Within DFT (r2SCAN), tetragonal Ta₄V₃Rh (P4/mmm) is found to have a plasma frequency of 4.62 eV, a rms Fermi velocity of 3.80 ×10⁵ m/s, a resistivity times mean free path of 9.34 ×10⁻¹⁶ Ω m², a lowest plasma frequency of 3.51 eV, a highest plasma frequency of 5.09 eV and a resistivity times mean free path along best axis of 7.60 ×10⁻¹⁶ Ω m². orthorhombic La₂Pt₈B (Amm2) was studied in DFT (r2SCAN), where its absorption of a small sphere in water (400 to 700 nm) equals 14 μm²/μm³ and its absorption of a small sphere in water (700 to 1350 nm) equals 4.0 μm²/μm³.